Computed values

Formula & Symmetry & Method & Remark & Result \\
\hline
Sc-Hf-Zr-Ni compound Sc3Hf2ZrNi6 & #12 & r2SCAN & doubtful: the cell and its end members may not have kept one structure & ΔH_mix relative to ScZrNi2 (P4/mmm) and ScHfNi2 (P4/mmm) 0.105 meV/atom \\
K2SnTaO6 (potassium tin tantalum oxide) & #225 & SevenNet-l3i5 (machine-learned potential) & - & frequency of the lowest Γ-point optical mode (negative values denote imaginary frequencies) 127.2 cm^-1 \\
TaNbN2 (tantalum niobium nitride) & #164 & LDA & doubtful: it includes the strain energy of another functional's geometry & heat of formation -1.38 eV atom⁻¹ \\
Sr-Cu compound SrCu & #194 & SevenNet-l3i5 (machine-learned potential) & - & cell volume per atom 31.4 Å^3/atom \\